Calculated properties

Q: What does PET-MAD-S 1.6 (machine-learned potential) give for YLaS2 [R-3m, #166]?
A: The unit cell volume (hexagonal axes) is 281.2 Å³ and the number of formula units Z is 3.

Q: What does MACE-MPA-0 (machine-learned potential) give for Cu2BaO3 [Cmmm, #65]?
A: The volume of the conventional unit cell (12 atoms) is 186.5 Å³ and the volume per atom is 15.54 Å³.

Task: estimate the PBE result for Pb2ZrSnO6 [Pmm2].
Answer: unit cell volume (10 atoms) 146.4 Å³

Task: estimate the r2SCAN result for AuRb4I3 [Cmmm, #65].
Answer: cell volume V 779.5 Å³ and number of atoms in the cell 16